- MoW2Te4Se2 (space group P3m1, #156): r2SCAN+rVV10 field gradient Vzz (Mo) -8.88 ×10²¹ V/m², field gradient's asymmetry (Mo) 0.00, quadrupole coupling size (Mo) 4.73 MHz, highest NQR line (Mo) 1.42 MHz
- TaMn2Ba3O9 (space group C2/m, #12): r2SCAN+U field gradient Vzz (Mn) -1.93 ×10²¹ V/m², field gradient's asymmetry (Mn) 0.02, quadrupole coupling size (Mn) 15.4 MHz, highest NQR line (Mn) 4.61 MHz, field gradient Vzz (Ta) -18.6 ×10²¹ V/m², field gradient's asymmetry (Ta) 0.06
- BeZnS2 (space group Pmn21, #31): r2SCAN meta-GGA field gradient Vzz (Zn) -0.56 ×10²¹ V/m², field gradient's asymmetry (Zn) 0.18, quadrupole coupling size (Zn) 1.65 MHz, highest NQR line (Zn) 0.493 MHz, field gradient Vzz (Be) -0.06 ×10²¹ V/m², field gradient's asymmetry (Be) 0.26
- Cu2In2SiS6 (space group Cc): r2SCAN meta-GGA field gradient Vzz (Si) -0.53 ×10²¹ V/m², field gradient's asymmetry (Si) 0.93
- CaRa4Se5 (space group R-3m, #166): r2SCAN+rVV10 field gradient Vzz (Ca) 1.22 ×10²¹ V/m², field gradient's asymmetry (Ca) 0.00, quadrupole coupling size (Ca) 1.21 MHz, highest NQR line (Ca) 0.258 MHz
- Sr4SbAsBr2 (space group P2/m, #10): r2SCAN+rVV10 field gradient Vzz (Sb) 6.45 ×10²¹ V/m², field gradient's asymmetry (Sb) 0.45, quadrupole coupling size (Sb) 84.7 MHz, highest NQR line (Sb) 24.5 MHz, field gradient Vzz (As) 4.69 ×10²¹ V/m², field gradient's asymmetry (As) 0.40
- ZnYCa (space group I4mm, #107): r2SCAN meta-GGA field gradient Vzz (Ca) -1.04 ×10²¹ V/m², field gradient's asymmetry (Ca) 0.00, quadrupole coupling size (Ca) 1.03 MHz, highest NQR line (Ca) 0.221 MHz, field gradient Vzz (Y) -0.03 ×10²¹ V/m², field gradient Vzz (Zn) 0.41 ×10²¹ V/m²
- Al4Sc3La (space group Pmma, #51): r2SCAN meta-GGA field gradient Vzz (La) 9.02 ×10²¹ V/m², field gradient's asymmetry (La) 0.44, quadrupole coupling size (La) 44.9 MHz, highest NQR line (La) 9.44 MHz
- CsCmW2O8 (space group C2/c, #15): r2SCAN meta-GGA field gradient Vzz (Cs) 4.15 ×10²¹ V/m², field gradient's asymmetry (Cs) 0.62, quadrupole coupling size (Cs) 0.344 MHz, highest NQR line (Cs) 0.071 MHz, field gradient Vzz (W) 31.0 ×10²¹ V/m², field gradient's asymmetry (W) 0.66
- BiBa3Sb2O9 (space group P-3m1, #164): r2SCAN meta-GGA field gradient Vzz (Bi) -7.30 ×10²¹ V/m², field gradient's asymmetry (Bi) 0.00, quadrupole coupling size (Bi) 74.5 MHz, highest NQR line (Bi) 12.4 MHz, field gradient Vzz (Sb) -3.96 ×10²¹ V/m², field gradient's asymmetry (Sb) 0.00
- Sn2MnTlCl8 (space group P-1, #2): r2SCAN+U+rVV10 field gradient Vzz (Sn) -13.2 ×10²¹ V/m², field gradient's asymmetry (Sn) 0.64
- ZnAu6La2 (space group P-3m1, #164): r2SCAN meta-GGA field gradient Vzz (La) -3.24 ×10²¹ V/m², field gradient's asymmetry (La) 0.00, quadrupole coupling size (La) 16.1 MHz, highest NQR line (La) 3.46 MHz, field gradient Vzz (Zn) -0.06 ×10²¹ V/m², field gradient's asymmetry (Zn) 0.00
- K2UI8 (space group C2/m): r2SCAN+rVV10 field gradient Vzz (K) 0.99 ×10²¹ V/m², field gradient's asymmetry (K) 0.18, quadrupole coupling size (K) 1.45 MHz, highest NQR line (K) 0.728 MHz
- In7PdBa2 (space group P-4m2, #115): r2SCAN meta-GGA field gradient Vzz (Ba) -2.81 ×10²¹ V/m², field gradient's asymmetry (Ba) 0.46, quadrupole coupling size (Ba) 16.0 MHz, highest NQR line (Ba) 8.30 MHz
- Rh2TmSi2 (space group I4/mmm, #139): r2SCAN meta-GGA field gradient Vzz (Rh) -1.18 ×10²¹ V/m², field gradient's asymmetry (Rh) 0.00, field gradient Vzz (Si) 0.38 ×10²¹ V/m², field gradient's asymmetry (Si) 0.00
- Cd3AsCl3 (space group Pnma, #62): r2SCAN+rVV10 field gradient Vzz (As) 3.16 ×10²¹ V/m², field gradient's asymmetry (As) 0.46, quadrupole coupling size (As) 23.7 MHz, highest NQR line (As) 12.3 MHz
- V2CaBa2Si4O14 (space group P1, #1): r2SCAN+U field gradient Vzz (Ca) -4.17 ×10²¹ V/m², field gradient's asymmetry (Ca) 0.84, quadrupole coupling size (Ca) 4.11 MHz, highest NQR line (Ca) 0.814 MHz
- Zr4Sr3RaO12 (space group Amm2, #38): r2SCAN meta-GGA field gradient Vzz (Ra) -1.65 ×10²¹ V/m², field gradient's asymmetry (Ra) 0.18, field gradient Vzz (Zr) -1.36 ×10²¹ V/m², field gradient's asymmetry (Zr) 0.40, quadrupole coupling size (Zr) 5.77 MHz, highest NQR line (Zr) 1.68 MHz
- RhFeCoSe4 (space group P4122, #91): r2SCAN meta-GGA field gradient Vzz (Co) -2.81 ×10²¹ V/m², field gradient's asymmetry (Co) 0.07, quadrupole coupling size (Co) 28.5 MHz, highest NQR line (Co) 6.11 MHz, field gradient Vzz (Fe) 12.9 ×10²¹ V/m², field gradient's asymmetry (Fe) 0.24
- SnRh4As3 (space group Imm2, #44): r2SCAN meta-GGA field gradient Vzz (Sn) -6.75 ×10²¹ V/m², field gradient's asymmetry (Sn) 0.32
- Cd2SbBr (space group I-42d): r2SCAN+rVV10 field gradient Vzz (Cd) -20.6 ×10²¹ V/m², field gradient's asymmetry (Cd) 0.25, field gradient Vzz (Sb) -0.17 ×10²¹ V/m², field gradient's asymmetry (Sb) 0.00, quadrupole coupling size (Sb) 2.24 MHz, highest NQR line (Sb) 0.671 MHz
- YNa2KBr6 (space group R3, #146): r2SCAN+rVV10 field gradient Vzz (K) 0.64 ×10²¹ V/m², field gradient's asymmetry (K) 0.00, quadrupole coupling size (K) 0.926 MHz, highest NQR line (K) 0.463 MHz, field gradient Vzz (Y) -0.35 ×10²¹ V/m², field gradient's asymmetry (Y) 0.00
- K6IBr3Cl2 (space group C2/m, #12): r2SCAN+rVV10 field gradient Vzz (I) -2.69 ×10²¹ V/m², field gradient's asymmetry (I) 0.03, quadrupole coupling size (I) 44.8 MHz, highest NQR line (I) 13.4 MHz, field gradient Vzz (Cl) 0.194 ×10²¹ V/m², field gradient's asymmetry (Cl) 0.18
- Pt2Pd8Mo (space group P-1, #2): r2SCAN meta-GGA field gradient Vzz (Mo) -3.11 ×10²¹ V/m², field gradient's asymmetry (Mo) 0.36, quadrupole coupling size (Mo) 1.66 MHz, highest NQR line (Mo) 0.485 MHz
- FeYBa2O6 (space group Fm-3m, #225): r2SCAN+U field gradient Vzz (Fe) -0.025 ×10²¹ V/m², field gradient's asymmetry (Fe) 0.00, field gradient Vzz (O) 9.93 ×10²¹ V/m², field gradient's asymmetry (O) 0.00, quadrupole coupling size (O) 6.15 MHz, highest NQR line (O) 1.84 MHz
- Al4Cr (space group I4/m, #87): r2SCAN meta-GGA field gradient Vzz (Cr) 2.46 ×10²¹ V/m², field gradient's asymmetry (Cr) 0.00, quadrupole coupling size (Cr) 8.92 MHz, highest NQR line (Cr) 4.46 MHz, field gradient Vzz (Al) 1.24 ×10²¹ V/m², field gradient's asymmetry (Al) 0.76
- Zn2Rh3Mg3B (space group P-62m, #189): r2SCAN meta-GGA field gradient Vzz (Mg) -0.50 ×10²¹ V/m², field gradient's asymmetry (Mg) 0.11, quadrupole coupling size (Mg) 2.40 MHz, highest NQR line (Mg) 0.718 MHz, field gradient Vzz (Rh) -0.82 ×10²¹ V/m², field gradient's asymmetry (Rh) 0.25
- GaFeIr2 (space group P4/mmm, #123): r2SCAN meta-GGA field gradient Vzz (Fe) -0.33 ×10²¹ V/m², field gradient's asymmetry (Fe) 0.00, field gradient Vzz (Ga) -1.97 ×10²¹ V/m², field gradient's asymmetry (Ga) 0.00, quadrupole coupling size (Ga) 8.15 MHz, highest NQR line (Ga) 4.07 MHz
- Al3La9O2 (space group P-3m1, #164): r2SCAN meta-GGA field gradient Vzz (O) 0.01 ×10²¹ V/m²
- InSnS3 (space group P-31m): r2SCAN+rVV10 field gradient Vzz (S) 10.6 ×10²¹ V/m², field gradient's asymmetry (S) 0.20, quadrupole coupling size (S) 17.8 MHz, highest NQR line (S) 8.95 MHz
- IrV2N (space group R-3m, #166): r2SCAN meta-GGA field gradient Vzz (V) -0.98 ×10²¹ V/m², field gradient's asymmetry (V) 0.00, quadrupole coupling size (V) 1.23 MHz, highest NQR line (V) 0.264 MHz, field gradient Vzz (N) 0.26 ×10²¹ V/m², field gradient's asymmetry (N) 0.00
- InAg2BSe4 (space group I-4, #82): r2SCAN meta-GGA field gradient Vzz (In) -1.69 ×10²¹ V/m², field gradient's asymmetry (In) 0.00, quadrupole coupling size (In) 31.6 MHz, highest NQR line (In) 5.26 MHz, field gradient Vzz (B) 0.013 ×10²¹ V/m², field gradient's asymmetry (B) 0.00